First-principles data

[r2SCAN+rVV10] monoclinic strontium yttrium silver telluride SrYAgTe3 (P2_1/m, No. 11): mh* along b = 0.24 mₑ, hole effective mass mh* at 16° from the (100) normal = 1.3 mₑ, effective hole mass along a direction tilted 16° from the c axis = 4.4 mₑ
[r2SCAN+rVV10] ZnAl2Te4 (I-4): EFG tensor eigenvalue Vzz for Zn = 0.22 ×10²¹ V/m², ηQ(Zn) = 0.00, absolute value of the nuclear quadrupole coupling constant of zinc = 0.652 MHz, highest-frequency Zn NQR line = 0.196 MHz, EFG tensor eigenvalue Vzz for Te = -24.4 ×10²¹ V/m², ηQ(Te) = 0.37